* BaZn(CO<sub>3</sub>)<sub>2</sub> [No. 148], hole carriers: r2SCAN + SOC (remark: The holes are so heavy that they may hop rather than move in bands, which the calculation assumes) Seebeck coefficient at 300 K (doping 1e+18 per cm³) 845 μV/K, Seebeck coefficient at 300 K (doping 1e+19 per cm³) 647 μV/K, Seebeck coefficient at 300 K (doping 1e+20 per cm³) 448 μV/K, Seebeck coefficient at 300 K (doping 1e+21 per cm³) 250 μV/K
* Li2EuGeSe4 [I-42m]: r²SCAN bulk modulus 38 GPa
* Fm-3m CaS(100)/Immm Na<sub>2</sub>PtO<sub>2</sub>(001): r2SCAN+rVV10 work of separation 0.567 J/m², shortest distance across 2.42 Å, interface dipole 1.11 eV
* AgZn2AlSe4 [I-42m], Ag vacancy: r2SCAN with HSE06 band edges (remark: further charges may be stable) emission width at 300 K (electron capture at charge 0) 0.35 eV
* Ba<sub>2</sub>LaAg<sub>5</sub>Se<sub>6</sub> [No. 12]: HSE06, with r2SCAN's spin-orbit correction calculated band gap in the photodiode 1.98 eV
* La<sub>2</sub>PdZn [No. 11], Al at the Zn position (Al<sub>Zn</sub>), sublattice concentration 1/8: PET-OMat-S (machine-learned potential) substitution energy 0.03 eV
* I-42d AgInS<sub>2</sub>(103) grown on I-42d AgInSe<sub>2</sub>(103), coincidence cell 3: r2SCAN+rVV10 with dielectric-dependent hybrid r2SCAN band edges (remark: not checked against measurements) valence offset (film less substrate) -0.39 eV, conduction offset (film less substrate) 0.33 eV
* HfZrO4 [Pc], La on Hf's site next to W on Hf's site, an ordered alloy: PBE0 (remark: some electrons of La_Hf–W_Hf(-4) may be the host's own) transition level above valence band (-2/-4) 5.42 eV